crystal	symmetry	theory	result
TaP(001) deposited on ScSe(100)	-	r²SCAN+rVV10	shortest distance across 2.62 Å
tetragonal Rh2PdGe2	No. 127	r2SCAN meta-GGA	field gradient Vzz (Rh) -1.09 ×10²¹ V/m²; field gradient's asymmetry (Rh) 0.70; field gradient Vzz (Pd) -6.29 ×10²¹ V/m²; field gradient's asymmetry (Pd) 0.00; quadrupole coupling size (Pd) 100 MHz; highest NQR line (Pd) 30.1 MHz